{"compound": "CoAlO3(0001) surface", "space_group": "R-3", "system": "spin polarisation off", "method": "r2SCAN meta-GGA", "surface energy per unit area [J/m2]": 2.45}
{"compound": "ScMg2(021) surface", "space_group": "Cmcm", "method": "r2SCAN meta-GGA", "WF [eV]": 3.43}
{"compound": "CsCrOsO6", "space_group": "P312", "method": "r2SCAN meta-GGA", "O 2p PDOS per atom integrated over occupied states": 4.8, "VBM-referenced center of mass of the occupied O 2p partial DOS [eV]": -3.81}
{"compound": "RbBiO3", "space_group": "Pnma", "method": "r2SCAN meta-GGA", "mass per unit volume [g/cm3]": 6.47, "decomposition energy ΔE_d (compound minus competing phases) [meV/atom]": 83, "cohesive energy per atom [eV/atom]": 3.49}
{"compound": "AuRuO2", "space_group": "P-1", "method": "r2SCAN meta-GGA", "enthalpy of formation [eV/atom]": -0.63}
{"compound": "RhIrZn2", "space_group": "Cm", "method": "r2SCAN meta-GGA", "remark": "metallic, and in good metals electrons carry most of the heat", "ratio of bulk modulus to shear modulus": 2.59, "speed of longitudinal sound waves [km/s]": 4.86, "speed of sound (transverse waves) [km/s]": 2.45, "v_m [km/s]": 2.75, "T_Debye [K]": 342, "theoretical minimum κ_L [W/(m·K)]": 0.95}
{"compound": "La3CTe", "space_group": "P2_1/m", "method": "r²SCAN+rVV10", "bulk modulus K [GPa]": 54}
{"compound": "CoTcO4Br", "space_group": "P-1", "method": "HSE06 hybrid DFT", "calculated bandgap [eV]": 2.17}